Computed values

4H-Ge (P63/mmc) / r2SCAN / Ge 4s orbital occupancy per atom: 1.3 / band center ε_4s − E_VBM of occupied Ge states: -9.44 eV / Ge 4p orbital occupancy per atom: 2.7 / band center ε_4p − E_VBM of occupied Ge states: -3.90 eV
Zn5Pt2La (Immm) / r2SCAN / Zn 3d orbital occupancy per atom: 10 / DOS-weighted average of E − E_F over occupied Zn 3d states: -7.36 eV